First-principles data

At the r²SCAN level, Ti2Pt2GeSi in Pm shows a bulk modulus B of 173 GPa. At the PBE0 level, P incorporated on the Si sublattice in zircon-type HfSiO4 (remark: some electrons of P_Si(-5) may be the host's own; P_Si(-5) may not be converged) shows a metastable (4-/5-) thermodynamic transition level above the valence band edge of 6.91 eV. At the r²SCAN level, K3LiAs2O7 in C2221 shows a volume of 15.7 A^3/atom. According to r²SCAN, Ba2Mg2As2O in C2/m has a volume of 24.2 A^3/atom. According to r²SCAN, VNi6Rh2 in C2/m has a formation energy of -0.10 eV/atom. At the r2SCAN+U level, TlZn2PuCl8 in R-3 shows a mean Bader basin volume V_Bader of Tl of 35.1 Å^3, a mean Bader basin volume V_Bader of Zn of 12.5 Å^3, a mean Bader basin volume V_Bader of Pu of 20.6 Å^3 and a mean Bader basin volume V_Bader of Cl of 31.3 Å^3. At the r²SCAN level, ScNb3Se6 in P6_3/mcm shows a Nb–Se nearest-neighbor distance of 2.61 Å and a Sc–Se nearest-neighbor distance of 2.67 Å. According to r²SCAN, Mg2Pd2Pt4P in I4/mmm has a mean Bader basin volume V_Bader of Mg of 5.9 Å^3, a mean Bader basin volume V_Bader of Pd of 18.4 Å^3, a mean Bader basin volume V_Bader of Pt of 21.7 Å^3 and a mean Bader basin volume V_Bader of P of 9.4 Å^3. At the r2SCAN+rVV10 level, AgInTeS in Cc shows an elastic shear modulus of 14.0 GPa, a Young's modulus E of 38.4 GPa, a Poisson ratio of 0.37, a mass per unit volume of 5.58 g/cm3, an inverse volume compressibility of 50.2 GPa and a universal anisotropy index A^U of 1.2. According to AM05, ScGaAl2N4 in P-42m has a harmonic mean of the directional hole effective masses of 2.848 mₑ. At the r²SCAN level, Mg2VSbO6 in R3 shows a hole effective mass in the ab plane of 10 mₑ. At the r²SCAN level, Li2Cu5S5 in R3m shows a minimum plasma energy over polarizations of 0.95 eV, an ωp,mid/ωp,max (principal values) of 1, a solar absorptance of a flat surface of 54 %, a daylight transmittance at a film thickness of 10 nm of 88 %, a LSPR quality factor −ε′/ε″ (λ = 633 nm) of 0.68 and a reflectivity at 633 nm of 41 %. At the r2SCAN with HSE06's shift level, non-crystalline yttrium zirconium aluminum oxide (Y0.48Zr0.3Al0.22O1.65) (remark: a learned potential made the glass) shows a computed Eg (Tauc) of 5.377 eV and a n(633 nm) of 1.995. According to HSE06, Ba2CuMn(P2O7)2 in P1 has a computed Eg of 2.61 eV. At the PBEsol level, ScRuNiIn in F-43m shows a softest optical mode frequency at q = 0 (negative if unstable) of 166.6 cm^-1. According to r²SCAN, La3CrS6 in Pnnm has an elastic tensor component C44 of 49.7 GPa, an elastic tensor component C55 of 43.3 GPa and an elastic tensor component C66 of 33.4 GPa.